Within r2SCAN, SrCu6Ga4 [P-6m2] is found to have an imaginary part of the interband dielectric function at 3 eV of 9.1 and an imaginary part of the interband dielectric function at 5 eV of 6.2.
Within r2SCAN, Sn4Ag3PdLa2 [P-4m2, No. 115] is found to have an imaginary part of the interband dielectric function at 0.5 eV of 62, an imaginary part of the interband dielectric function at 0.75 eV of 33, an imaginary part of the interband dielectric function at 1 eV of 22, an imaginary part of the interband dielectric function at 1.25 eV of 24, an imaginary part of the interband dielectric function at 1.5 eV of 18 and an imaginary part of the interband dielectric function at 2 eV of 17.